First-principles data

Rb$_{2}$PtAs$_{2}$ (rubidium platinum arsenide) [Cmcm] was studied in GGA-PBE, where its calculated VBM–CBM gap equals 0.41 eV.

Within PBE+D3, GeO$_{6}$Si$_{2}$ [C2] is found to have a calculated VBM–CBM gap of 4.75 eV.